First-principles data

Within DFT (r2SCAN), ordered Na<sub>1.5</sub>Li<sub>0.5</sub>RuO<sub>3</sub> [C2/m, #12] is found to have an average atomic basin volume of sodium from Bader analysis of 7.5 Å³, an average atomic basin volume of lithium from Bader analysis of 3.0 Å³, an average atomic basin volume of ruthenium from Bader analysis of 11.1 Å³ and an average atomic basin volume of oxygen from Bader analysis of 13.2 Å³.
A (111)-oriented surface of Sc<sub>6</sub>Al<sub>2</sub>N [Fm-3m, #225] (Sc<sub>3</sub>Al termination above N) was studied in DFT (r2SCAN), where its surface relaxation Δz of the outer Sc atoms (relative to the slab center, outward positive) equals 0.02 Å and its surface relaxation Δz of the outer Al atoms (relative to the slab center, outward positive) equals -0.09 Å.